{"formula": "bismuth(III) phosphate", "sg": "Cmcm", "case": "(100) face, 10.5 Å film", "xc": "HSEsol", "remark": "doubtful: it includes the strain energy of another functional's geometry", "surface energy γ [J m⁻²]": 0.5}
{"formula": "thulium borate", "sg": "P-62c", "xc": "PBE0", "ε_inf": 2.89, "frequency of the lowest-lying optic mode at the zone centre [cm⁻¹]": 54, "maximum zone-center phonon frequency with LO-TO splitting [cm⁻¹]": 1415}